Computed values

According to r2SCAN meta-GGA, Ta4CP2 (P-62m) has a bulk resistivity times mean free path along the axis where the product is largest of 22.6 ×10⁻¹⁶ Ω m².
At the r2SCAN meta-GGA level, tetragonal Sn₄Zn₃AgCa₂ (No. 115) shows a bulk resistivity times mean free path along the axis where the product is largest of 61.4 ×10⁻¹⁶ Ω m².
At the r2SCAN meta-GGA level, tetragonal Au₃MnLa₂Ge₄ (No. 115) shows a bulk resistivity times mean free path along the axis where the product is largest of 63.7 ×10⁻¹⁶ Ω m² and a degree of transport spin polarisation of 55 %.
At the r2SCAN meta-GGA level, tetragonal AlGa₂Mg (No. 123) shows a bulk resistivity times mean free path along the axis where the product is largest of 7.23 ×10⁻¹⁶ Ω m².
According to r2SCAN meta-GGA, hexagonal Al₃AgCa₂ (No. 194) has a bulk resistivity times mean free path along the axis where the product is largest of 28.4 ×10⁻¹⁶ Ω m².
According to r2SCAN meta-GGA, CrB-type YSi has a bulk resistivity times mean free path along the axis where the product is largest of 57.3 ×10⁻¹⁶ Ω m².
At the r2SCAN meta-GGA level, Y6Ni2Ru (Immm) shows a bulk resistivity times mean free path along the axis where the product is largest of 41.3 ×10⁻¹⁶ Ω m².
At the r2SCAN meta-GGA level, rhombohedral Y₄N₃S (No. 166) shows a bulk resistivity times mean free path along the axis where the product is largest of 63.6 ×10⁻¹⁶ Ω m².
According to r2SCAN+rVV10, monoclinic ScY₂Te₄ (No. 12) has a bulk resistivity times mean free path along the axis where the product is largest of 548 ×10⁻¹⁶ Ω m².
According to r2SCAN meta-GGA, Y3CuGa2Al3 (P-62m) has a bulk resistivity times mean free path along the axis where the product is largest of 27.3 ×10⁻¹⁶ Ω m².
According to r2SCAN meta-GGA, hexagonal Au₅AgMg₃ (No. 193) has a bulk resistivity times mean free path along the axis where the product is largest of 12.3 ×10⁻¹⁶ Ω m².
At the r2SCAN meta-GGA level, tetragonal Ir₂NbTi₅ (No. 115) shows a bulk resistivity times mean free path along the axis where the product is largest of 19.4 ×10⁻¹⁶ Ω m².
At the r2SCAN meta-GGA level, TiZnAl (P-6m2) shows a bulk resistivity times mean free path along the axis where the product is largest of 41.9 ×10⁻¹⁶ Ω m².
According to r2SCAN meta-GGA, Sc4S3 (Cmmm) has a bulk resistivity times mean free path along the axis where the product is largest of 30.3 ×10⁻¹⁶ Ω m².
At the r2SCAN+rVV10 level, rhombohedral Zr₄InSe₈ (No. 166) shows a bulk resistivity times mean free path along the axis where the product is largest of 242 ×10⁻¹⁶ Ω m².
At the r2SCAN meta-GGA level, rhombohedral Al₃Ag₆Sr₂ (No. 167) shows a bulk resistivity times mean free path along the axis where the product is largest of 29.7 ×10⁻¹⁶ Ω m².
At the r2SCAN meta-GGA level, La4Mg3Ga (P4/mmm) shows a bulk resistivity times mean free path along the axis where the product is largest of 37.4 ×10⁻¹⁶ Ω m².
At the r2SCAN meta-GGA level, BaAl5 (P6/mmm) shows a bulk resistivity times mean free path along the axis where the product is largest of 14.9 ×10⁻¹⁶ Ω m².
At the r2SCAN meta-GGA level, La2Ir3AlSi4 (P-4m2) shows a bulk resistivity times mean free path along the axis where the product is largest of 37.0 ×10⁻¹⁶ Ω m².
According to r2SCAN meta-GGA, NdPdSn (P-62m) has a bulk resistivity times mean free path along the axis where the product is largest of 45.5 ×10⁻¹⁶ Ω m².
At the r2SCAN meta-GGA level, hexagonal Sn₂Al₃AgSc₃ (No. 189) shows a bulk resistivity times mean free path along the axis where the product is largest of 28.9 ×10⁻¹⁶ Ω m².
According to r2SCAN+rVV10, tetragonal SnIn₂NiTe (No. 123) has a bulk resistivity times mean free path along the axis where the product is largest of 44.3 ×10⁻¹⁶ Ω m².
According to r2SCAN meta-GGA, Sr2Ru2Ga2C (C2/m) has a bulk resistivity times mean free path along the axis where the product is largest of 35.2 ×10⁻¹⁶ Ω m².
According to r2SCAN+rVV10, orthorhombic Bi₄In₄Ba₃ (No. 71) has a bulk resistivity times mean free path along the axis where the product is largest of 77.7 ×10⁻¹⁶ Ω m².